Q: What does PET-MAD-S 1.6+D3(BJ) (machine-learned potential) give for a sheet of 3R-WS2 [R3m, No. 160] (thickness of 2 layers)?
A: The cleavage energy is 0.55 J m-2.

Task: estimate the PBE+D3(BJ) result for a sheet of monoclinic ZrTaSnS6 [Cm, No. 8] (1 layer thick).
Answer: cleavage energy 0.41 J m-2

Q: What does PBE+D3(BJ) give for a sheet of 2H-GaS (1 layer thick)?
A: The cleavage energy is 0.28 J m-2.

Q: What does BLYP+D3 give for a sheet of orthorhombic Sb2Se3 [Pnma, No. 62] (1 layer thick)?
A: The cleavage energy is 0.53 J m-2.

Task: estimate the PBE+D3(BJ) result for a sheet of SnPt2SSe5 [Cm] (1 layer).
Answer: cleavage energy 0.49 J m-2

Q: What does PET-OMAD-S+D3(BJ) (machine-learned potential) give for a sheet of HfSSe [P3m1] (5 layers)?
A: The cleavage energy is 0.72 J m-2.

Q: What does PET-OMat-S+D3(BJ) (machine-learned potential) give for a sheet of TiPBr [P3m1] (3 layers)?
A: The cleavage energy is 0.51 J m-2.

Task: estimate the SevenNet-l3i5+D3(BJ) (machine-learned potential) result for a sheet of ScSbSe2Te [R3m] (1 layer).
Answer: cleavage energy 0.40 J m-2